DFT results

| Compound | Symmetry | Case | Theory | Remark | Result |
|---|---|---|---|---|---|
| HfO2 | #29 | interstitial Cu atom | r2SCAN with HSE06 band edges | further charges may be stable | E_CBM - E(+3/+2) 5.42 eV; E(+2/+1) - E_VBM 1.96 eV; E_CBM - E(+2/+1) 4.12 eV; E(+1/−1) - E_VBM 4.60 eV; E_CBM - E(+1/−1) 1.48 eV |
| ZnInGaO4 | #160 | Zr-for-Ga substitution | r2SCAN with HSE06 band edges | further charges may be stable | E_CBM - E(+1/0) 0.03 eV |